{"formula": "1212-type TlBa2PrCu2O7", "xc": "r²SCAN", "Cu spin moment magnitude (with SOC, without 4f moments) [Bohr magnetons]": 0.49}